Calculations on tetragonal Na6BiH2Br [P4/mmm] with r2SCAN+rVV10 yield a theoretical density of 3.23 g/cm3, an energy above the convex hull of competing phases of 68 meV/atom and a cohesive energy per atom of 2.16 eV/atom. With r2SCAN, we obtain for orthorhombic YPd2Ga [Pnma] a theoretical density of 8.47 g/cm3, an energy above the convex hull of competing phases of -14 meV/atom, a cohesive energy per atom of 4.71 eV/atom and a density of states at the Fermi energy of 0.57 per eV per atom. Measurements on La2O2(SO4) (C2/c) find a density of 5.58 g/cm³ (X-ray density). Calculations on monoclinic La2O2(SO4) [C2/c] with r2SCAN+D4 yield a theoretical density of 5.49 g/cm3 and an energy above the convex hull of competing phases of -130 meV/atom. Measurements on KAgF4 (I4/mcm) find a density of 3.81 g/cm³ (KBrF4 type, powder, X-ray density). With r2SCAN+rVV10, we obtain for tetragonal KAgF4 [I4/mcm] a theoretical density of 3.88 g/cm3, an energy above the convex hull of competing phases of -70 meV/atom and a cohesive energy per atom of 3.22 eV/atom. With r2SCAN+rVV10, we obtain for BaAuSb [P63/mmc] a theoretical density of 8.24 g/cm3, a cohesive energy per atom of 4.01 eV/atom and a density of states at the Fermi energy of 0.03 per eV per atom. With r2SCAN+U+rVV10, we obtain for hexagonal KVBr3 [P6_3/mmc] a theoretical density of 3.79 g/cm3 and an energy above the convex hull of competing phases of 19 meV/atom. With PBE, we obtain for monoclinic LaN3 [C2/m] a theoretical density of 5.17 g/cm3, an energy above the convex hull of competing phases of 122 meV/atom, a cohesive energy per atom of 5.54 eV/atom and a density of states at the Fermi energy of 0.45 per eV per atom. With r2SCAN, we obtain for cubic TiMn2 [Fd-3m] (spin-unpolarized) a theoretical density of 7.05 g/cm3, a cohesive energy per atom of 3.67 eV/atom and a density of states at the Fermi energy of 1.672 per eV per atom. Calculations on orthorhombic RbU2Se6 [Immm] with r2SCAN yield a theoretical density of 6.64 g/cm3, an energy above the convex hull of competing phases of -27 meV/atom, a cohesive energy per atom of 4.38 eV/atom and a density of states at the Fermi energy of 0.11 per eV per atom. As measured, V4O9 (orthorhombic, Pnma) has a density of 3.77 g/cm³ (X-ray density). With r2SCAN, we obtain for monoclinic V4O9 [Cm] a theoretical density of 4.24 g/cm3, an energy above the convex hull of competing phases of 68 meV/atom and a cohesive energy per atom of 5.89 eV/atom. With r2SCAN, we obtain for orthorhombic BaBe2Ge2O7 [Pmn2_1] a theoretical density of 4.82 g/cm3, an energy above the convex hull of competing phases of -31 meV/atom and a cohesive energy per atom of 5.64 eV/atom. With r2SCAN, we obtain for CaTa2O6 [Pmmn] a theoretical density of 7.91 g/cm3, an energy above the convex hull of competing phases of 112 meV/atom and a cohesive energy per atom of 7.07 eV/atom.